DFT results

| Compound | Space group | Case | Functional | Remark | Calculated band gap [eV] | lab value |
|---|---|---|---|---|---|---|
| As₃Al₂N₃P₂ | Cm | - | r2SCAN | - | 0.0 | - |
| IrAlO₄ | I4₁md | -1% strain applied along the [110] axis | PBEsol | - | 0.0 | - |
| Nd₃CuO | Cmcm | - | r2SCAN | 4f levels left out | 0.0 | - |
| dimagnesium silicide | Fm3̄m | ε_biax = +3% in the (110) plane, all other strains zero | mBEEF | - | 0.6 | unstrained Mg2Si (antifluorite, Fm-3m): band gap = 0.77 eV (0 K) |
| InAlS₂ | C2/m | - | HSE06 | - | 0.0 | - |
| SnZnO2 | P63mc | - | SCAN+rVV10 | - | 0.7 | - |
| CrSeCl | P3m1 | - | HSE06 | - | 2.4 | - |
| Ce₄TiO₄S₄ | C2/m | - | r2SCAN | - | 0.0 | - |
| BaYLaPdO₅ | P4/mbm | randomly mixed alloy | HSE06 | - | 4.0 | - |
| PdPtAuTe₄ | Imma | - | r2SCAN+rVV10 | - | 0.0 | - |
| Y₃BiO₇ | P1̄ | - | HSE06 | - | 3.0 | - |
| cesium monoantimonide | P2₁2₁2₁ | - | HSE06 | - | 1.1 | band gap = 0.8 eV |
| Sr3ZnPtO6 | R-3c | - | HSE06 | - | 4.4 | - |
| hexagonal Li3Sb | P63/mmc | - | GW (G0W0 from r2SCAN) | - | 1.5 | band gap = 1.0 eV (α, Na3As type, thermal gap, approximate) |
| Bi₃PS₃ | P2₁/m | - | HSE06 | - | 0.8 | - |
| CoNi₃Ge₂ | P4mm | +2.4% isotropic strain within the (001) plane | WC | - | 0.0 | - |
| AuScTe2 | I-42d | - | HSEsol | - | 1.7 | - |
| ZnFeSnF6 | C2 | - | HSE06 | - | 3.4 | - |
| ErY2CuO6 | P-1 | - | HSE06 | 4f levels left out | 2.2 | - |
| LiGe₂MoO₆ | C2/c | - | HSE06 | - | 2.8 | - |
| hafnium nitride iodide | Pmmn | - | HSE06 | - | 2.6 | - |
| YAl₃N₄ | R3m | - | LAK | - | 3.4 | - |
| KRbMnF₅ | Pmmm | - | B3PW91 | - | 3.1 | - |
| Eu2Nb2O7 | C2/m | - | HSE06 | - | 1.2 | - |